Crystal & Space group & Theory & Result \\
\hline
AcIBr$_2$ & Cmcm & r2SCAN+rVV10 & mean Bader basin volume (Ac) 24.6 Å³; mean Bader basin volume (I) 45.0 Å³; mean Bader basin volume (Br) 32.9 Å³ \\
U$_3$Ni$_3$Sn$_4$ & I$\bar{4}$3d & r2SCAN & mean Bader basin volume (U) 22.0 Å³; mean Bader basin volume (Ni) 16.0 Å³; mean Bader basin volume (Sn) 24.1 Å³ \\
CeRh$_3$ & Pm$\bar{3}$m & r2SCAN & mean Bader basin volume (Ce) 15.9 Å³; mean Bader basin volume (Rh) 16.6 Å³ \\
Cs2S2O3·H2O & C2/m & r2SCAN & mean Bader basin volume (Cs) 35.4 Å³; mean Bader basin volume (H) 2.4 Å³; mean Bader basin volume (S) 17.8 Å³; mean Bader basin volume (O) 18.2 Å³ \\
SrHfTe3 & C2 & r2SCAN+rVV10 & mean Bader basin volume (Sr) 20.3 Å³; mean Bader basin volume (Hf) 15.2 Å³; mean Bader basin volume (Te) 47.9 Å³ \\
tetragonal Cu6FeTiSe8 & No. 111 & r2SCAN & mean Bader basin volume (Cu) 14.5 Å³; mean Bader basin volume (Fe) 11.3 Å³; mean Bader basin volume (Ti) 9.9 Å³; mean Bader basin volume (Se) 30.0 Å³ \\
La2Bi2Ti3O12 & I4/mmm & r2SCAN & mean Bader basin volume (La) 17.2 Å³; mean Bader basin volume (Bi) 18.7 Å³; mean Bader basin volume (Ti) 6.8 Å³; mean Bader basin volume (O) 12.4 Å³ \\
Sr$_4$RuNbO$_8$ & Cmmm & r2SCAN & mean Bader basin volume (Sr) 16.7 Å³; mean Bader basin volume (Ru) 11.1 Å³; mean Bader basin volume (Nb) 8.7 Å³; mean Bader basin volume (O) 14.0 Å³ \\
rhombohedral C60 polymer (C) & R-3m & r2SCAN+rVV10 & mean Bader basin volume (C) 9.3 Å³ \\
Zr$_2$V$_3$Fe & P6$_3$/mmc & r2SCAN & mean Bader basin volume (Zr) 15.8 Å³; mean Bader basin volume (V) 15.6 Å³; mean Bader basin volume (Fe) 19.1 Å³ \\
Cr$_2$CoIr$_5$ & Amm2 & r2SCAN & mean Bader basin volume (Cr) 8.9 Å³; mean Bader basin volume (Co) 10.3 Å³; mean Bader basin volume (Ir) 15.8 Å³ \\
C18H36La2O18S6 & P-1 & r2SCAN+rVV10 & mean Bader basin volume (La) 17.2 Å³; mean Bader basin volume (H) 4.8 Å³; mean Bader basin volume (C) 7.6 Å³; mean Bader basin volume (O) 15.7 Å³; mean Bader basin volume (S) 26.1 Å³ \\
Nd$_3$Cu$_4$Ge$_4$ & Immm & r2SCAN & mean Bader basin volume (Nd) 19.4 Å³; mean Bader basin volume (Cu) 15.0 Å³; mean Bader basin volume (Ge) 22.0 Å³ \\
C$_6$H$_5$N$_5$ & P$\bar{1}$ & r2SCAN+rVV10 & mean Bader basin volume (C) 8.7 Å³; mean Bader basin volume (H) 5.5 Å³; mean Bader basin volume (N) 14.3 Å³ \\
CrCo4Ga3 & P4/mmm & r2SCAN & mean Bader basin volume (Cr) 10.0 Å³; mean Bader basin volume (Co) 12.1 Å³; mean Bader basin volume (Ga) 11.5 Å³ \\
ScTi$_2$InN & P4/mmm & r2SCAN & mean Bader basin volume (Sc) 10.9 Å³; mean Bader basin volume (Ti) 12.3 Å³; mean Bader basin volume (In) 30.0 Å³; mean Bader basin volume (N) 13.0 Å³ \\
AcBr$_3$ & P6$_3$/m & r2SCAN+rVV10 & mean Bader basin volume (Ac) 23.9 Å³; mean Bader basin volume (Br) 34.8 Å³ \\
RuOF$_2$ & Pca2$_1$ & r2SCAN+rVV10 & mean Bader basin volume (Ru) 10.4 Å³; mean Bader basin volume (O) 9.4 Å³; mean Bader basin volume (F) 12.5 Å³ \\
LaMnPdSi$_2$ & I$\bar{4}$m2 & r2SCAN & mean Bader basin volume (La) 21.0 Å³; mean Bader basin volume (Mn) 13.4 Å³; mean Bader basin volume (Pd) 20.2 Å³; mean Bader basin volume (Si) 18.9 Å³ \\
La2RuPd3As4 & P-4m2 & r2SCAN & mean Bader basin volume (La) 21.5 Å³; mean Bader basin volume (Ru) 19.2 Å³; mean Bader basin volume (Pd) 18.6 Å³; mean Bader basin volume (As) 19.0 Å³ \\
GaCrIrO$_6$ & P4$_2$nm & r2SCAN+U & mean Bader basin volume (Ga) 6.9 Å³; mean Bader basin volume (Cr) 7.2 Å³; mean Bader basin volume (Ir) 10.9 Å³; mean Bader basin volume (O) 11.0 Å³ \\
KFe(SO$_5$)(SO$_4$) & P2$_1$/m & r2SCAN+U & mean Bader basin volume (K) 20.3 Å³; mean Bader basin volume (Fe) 7.8 Å³; mean Bader basin volume (S) 3.6 Å³; mean Bader basin volume (O) 15.6 Å³ \\
Ca$_2$RhPt$_3$Sn$_4$ & P$\bar{4}$m2 & r2SCAN & mean Bader basin volume (Ca) 14.7 Å³; mean Bader basin volume (Rh) 22.2 Å³; mean Bader basin volume (Pt) 27.6 Å³; mean Bader basin volume (Sn) 21.0 Å³ \\
La$_5$Ir$_{19}$P$_{12}$ & P$\bar{6}$2m & r2SCAN & mean Bader basin volume (La) 18.1 Å³; mean Bader basin volume (Ir) 17.2 Å³; mean Bader basin volume (P) 12.7 Å³ \\
Y$_4$Mg$_7$Si$_6$ & C2/m & r2SCAN & mean Bader basin volume (Y) 17.3 Å³; mean Bader basin volume (Mg) 6.9 Å³; mean Bader basin volume (Si) 40.8 Å³ \\
Mg$_2$Ir$_2$Ge & P4/mbm & r2SCAN & mean Bader basin volume (Mg) 5.9 Å³; mean Bader basin volume (Ir) 27.5 Å³; mean Bader basin volume (Ge) 17.2 Å³ \\
La$_3$IrPd & P$\bar{1}$ & r2SCAN & mean Bader basin volume (La) 28.1 Å³; mean Bader basin volume (Ir) 31.5 Å³; mean Bader basin volume (Pd) 31.1 Å³ \\
YIrP & P6$_3$/mmc & r2SCAN & mean Bader basin volume (Y) 14.5 Å³; mean Bader basin volume (Ir) 24.0 Å³; mean Bader basin volume (P) 18.1 Å³ \\
Zr3Pd2PtZn3 & P-62m & r2SCAN & mean Bader basin volume (Zr) 14.3 Å³; mean Bader basin volume (Pd) 22.6 Å³; mean Bader basin volume (Pt) 22.8 Å³; mean Bader basin volume (Zn) 14.9 Å³ \\
MgIn$_2$I$_6$ & R3 & r2SCAN+rVV10 & mean Bader basin volume (Mg) 6.6 Å³; mean Bader basin volume (In) 24.4 Å³; mean Bader basin volume (I) 49.8 Å³ \\
monoclinic LiYO$_2$ & - & r2SCAN & mean Bader basin volume (Li) 3.4 Å³; mean Bader basin volume (Y) 12.6 Å³; mean Bader basin volume (O) 17.9 Å³ \\
Mg$_2$B$_{25}$ & P$\bar{4}$n2 & r2SCAN & mean Bader basin volume (Mg) 4.7 Å³; mean Bader basin volume (B) 7.9 Å³ \\